Crystal & Space group & Case & Functional & Remark & Result & lab value \\
\hline
zinc blende gallium(III) phosphide & - & biaxially strained by -2.25% in the (001) plane & PBEsol & - & softest optical mode frequency at q = 0 (negative if unstable) 366.2 cm-1; lattice thermal conductivity at 300 K, averaged over x, y and z 114.0 W/m·K; κ_L perpendicular to c at 300 K 111.3 W/m·K; lattice contribution to the c-axis thermal conductivity at 300 K 119.3 W/m·K; direction-averaged lattice contribution to the thermal conductivity at 300 K with every element isotopically pure 128.8 W/m·K & unstrained GaP (cubic, F-43m): thermal conductivity = 75.2 W/(m K) (298 K), thermal conductivity = 0.77 W/(cm K) (300 K); unstrained GaP (zincblende, F-43m): thermal conductivity = 77 W/(m K) (298 K) \\
MoSb & #187 & - & PBE & - & softest optical mode frequency at q = 0 (negative if unstable) 227.3 cm-1 & - \\
HfTe₃ (hafnium tritelluride) & - & freestanding sheet & r2SCAN & doubtful: the k-mesh, or the interpolation on it, may be too coarse & softest optical mode frequency at q = 0 (negative if unstable) -109.1 cm-1 & - \\
cubic strontium difluoride & - & - & LDA & - & softest optical mode frequency at q = 0 (negative if unstable) 238.7 cm-1 & - \\